DFT results

Crystal	Space group	System	Method	Result
CdSnGeAsP	P1, no. 1	T/K = 600	r2SCAN meta-GGA	lattice thermal conductivity 1.4 W/(m K); isotopically pure lattice thermal conductivity 1.4 W/(m K); lattice thermal conductivity in 100 nm grains 1.0 W/(m K); lattice thermal diffusivity 0.84 mm²/s; isochoric heat capacity 1.69 MJ/(m³ K); heat capacity weighted anharmonic linewidth percent of frequency 4.3
BaCaGa(101) surface	P4/nmm, no. 129	film thickness 17.2 Å	r2SCAN meta-GGA	theoretical band gap 0.00 eV
Sr2SnO4	Pbam	at 300 K	r2SCAN meta-GGA	frequency below which heat is carried (50%) 60 cm-1; frequency below which heat is carried (90%) 169 cm-1
Rh2SnSb	Pmn21, no. 31	-	r2SCAN meta-GGA	plasma frequency 3.53 eV; rms Fermi velocity 7.44 ×10⁵ m/s; resistivity times mean free path 30.0 ×10⁻¹⁶ Ω m²; lowest plasma frequency 2.46 eV; highest plasma frequency 4.83 eV; resistivity times mean free path along best axis 16.3 ×10⁻¹⁶ Ω m²
SiP4Se2	P-1	-	HSE06 hybrid DFT	theoretical band gap 1.28 eV
ScPdBi	P63/mmc	-	r2SCAN meta-GGA	volume 20.9 Å³ per atom
Ba2La2Cu2Se3S3	Pm	1 + 1 superlattice	r2SCAN meta-GGA	volume 27.9 Å³ per atom
Na2MnBr2Cl2	Cmmm, no. 65	-	r²SCAN+U+rVV10	electron density of states mass 5.2 m_e; effective density of conduction states at 300 K 3e+20 per cm³; distance to the next conduction band of its spin 0.34 eV; hole mass 1.5 m_e; hole density of states mass 5.8 m_e; effective density of valence states at 300 K 3.5e+20 per cm³